Calculated properties

crystal	symmetry	system	functional	remark	average outward movement of the atoms coordinating the defect site [Å]	largest displacement of a host atom [Å]
Ag2Cu2Al	P3m1	neutral Ag vacancy (next to 6 Ag and 6 Cu), 40-atom cell	r2SCAN	-	-0.028	0.062
SrFeO<sub>2</sub>Cl	C2/m	V<sub>Fe</sub><sup>0</sup> center, 30-site supercell	r2SCAN	not the ground state	0.241	0.404
Ti<sub>6</sub>IrPd	Pm-3	Pd<sub>Ti</sub><sup>0</sup> center, 32-site supercell	r2SCAN	-	-0.005	0.044
HgZn<sub>2</sub>STe<sub>2</sub>	P3m1	S<sub>Te</sub><sup>0</sup> center (next to 3 Hg and 1 Zn), 24-site supercell	r2SCAN	-	-0.195	0.326